Calculated properties

crystal & symmetry & functional & r2SCAN-calculated heat capacity Cp at 300 K [J/(mol K)] \\
\hline
La6Mg23Si & Fm-3m & r2SCAN, quasi-harmonic to first order, at constant pressure, with the electrons' part, if any & 732 \\
Na$_7$Sr$_8$Mg$_9$ & No. 164 & r2SCAN, quasi-harmonic to first order, at constant pressure, with the electrons' part, if any & 612 \\
cubic sodium bismuthide (Na3Bi) & - & r2SCAN+rVV10, quasi-harmonic to first order, at constant pressure, with the electrons' part, if any & 104.4 \\
Ag$_4$Zn & No. 62 & r2SCAN, quasi-harmonic to first order, at constant pressure, with the electrons' part, if any & 129.0 \\
Na$_3$Li$_3$Fe$_2$F$_{12}$ & No. 230 & r2SCAN, quasi-harmonic to first order, at constant pressure, with the electrons' part, if any & 432 \\
orthorhombic magnesium germanium nitride (MgGeN2) & - & r2SCAN, quasi-harmonic to first order, at constant pressure, with the electrons' part, if any & 68.8 \\
baddeleyite-type tantalum oxynitride (TaON) & - & r2SCAN, quasi-harmonic to first order, at constant pressure, with the electrons' part, if any & 53.4 \\
ZnInGaO$_4$ (indium gallium zinc oxide) & No. 160 & r2SCAN, quasi-harmonic to first order, at constant pressure, with the electrons' part, if any & 137.2 \\